First-principles data

monoclinic V2O3(OH) in Pm by r²SCAN+U → density of states effective mass for electrons 1.4 m_e, Nc at 300 K 4.3e+19 cm^-3, E(next same-spin CB) − E(lowest CB) 0.38 eV, spin splitting between the conduction band edges 1.19 eV, effective mass (holes) 4.8 m_e, density of states effective mass of holes 5.6 m_e
orthorhombic LiCe2HO3 in Immm by r²SCAN+U and HSE06 → optical dielectric constant 5.26, ε_ion 29.1, refractive index 2.29, optical anisotropy Δn 0.211, below-bandgap Fresnel reflectance 0.154, clamped-ion polarisability 11.8 Å³ per formula unit
tetragonal Sr2Ag2SeSF2 in P4mm by DFT-r2SCAN → Vzz at the Ag nucleus -1.58 ×10²¹ V/m², Ag-site field-gradient asymmetry parameter 0.96, Vzz at the Se nucleus 10.9 ×10²¹ V/m², Se-site field-gradient asymmetry parameter 0.00, Vzz at the S nucleus 2.76 ×10²¹ V/m², S-site field-gradient asymmetry parameter 0.00
Sr3Ga4O9 in P-1 by DFT-HSE06 → E_f -2.4 eV atom⁻¹